Calculated properties

Task: estimate the PBE+D3(BJ) result for HfZrBr7Cl (space group P1).
Answer: unit cell volume 317.5 Å³ and number of formula units Z 1

Task: estimate the DFT (r2SCAN) result for A-type gadolinium oxide.
Answer: unit cell volume 71.00 Å³, number of formula units Z 1 and volume per atom 14.20 Å³